Simulation summary

At the r2SCAN level, tetragonal HfAu2 (I4/mmm, tetragonal) shows a unit cell volume (6 atoms) of 109.6 Å³ and a volume per atom of 18.27 Å³.
At the r2SCAN level, orthorhombic SiO2 (Ama2, orthorhombic) shows a unit cell volume (24 atoms) of 362.9 Å³ and a volume per atom of 15.12 Å³.
According to r2SCAN, tetragonal Mn2CrO6 (P4_2/mnm, tetragonal) has a unit cell volume (18 atoms) of 166.1 Å³ and a volume per atom of 9.230 Å³.
According to r2SCAN, cubic ZrFeRhTl (F-43m, cubic) has a unit cell volume (Z = 4) of 262.5 Å³ and a volume per atom of 16.41 Å³.
At the MS-B86bl level, BaZrN2 (P4/nmm) shows a unit cell volume (Z = 2) of 147.4 Å³.
According to r2SCAN, rhombohedral Y2Ge (R-3m, rhombohedral) has a unit cell volume (hexagonal axes, 9 atoms) of 275.1 Å³ and a volume per atom of 30.57 Å³.
According to rev-vdW-DF2, monoclinic La2SeSTe4 (Pm, monoclinic) has a unit cell volume of 233.0 Å³ and a number of formula units Z of 1.
At the r2SCAN+rVV10 level, monoclinic CsCoCl4 (C2/c, monoclinic) shows a unit cell volume (24 atoms) of 689.0 Å³ and a volume per atom of 28.71 Å³.
According to PBE, orthorhombic InAl2PAs2 (Imm2, orthorhombic) has a unit cell volume of 292.4 Å³ and a number of atoms in the cell of 12.
According to Stillinger-Weber (force field), trigonal Cd2SeTe (P3m1, trigonal) has a unit cell volume of 122.9 Å³ and a number of formula units Z of 1.
At the r2SCAN+U level, Ca2CoMoO6 (R3) shows a unit cell volume (hexagonal axes) of 352.2 Å³ and a number of formula units Z of 3.
According to r2SCAN, rhombohedral MgAl2O4 (R3m, rhombohedral) has a unit cell volume (hexagonal axes, 42 atoms) of 394.0 Å³ and a volume per atom of 9.380 Å³.
According to rVV10, NbSn2S6 (P-31m) has a unit cell volume of 208.9 Å³ and a number of atoms in the cell of 9.
According to r2SCAN+rVV10, monoclinic Sc2Se2S (C2/m, monoclinic) has a unit cell volume of 455.4 Å³, a number of formula units Z of 4 and a volume per atom of 22.77 Å³.
According to AM05, orthorhombic ordered PbS0.5Se0.25Te0.25 (Cmmm, orthorhombic) has a unit cell volume of 459.7 Å³ and a number of atoms in the cell of 16.
According to r2SCAN0, B33 ZrPd has a unit cell volume of 150.3 Å³ and a number of atoms in the cell of 8.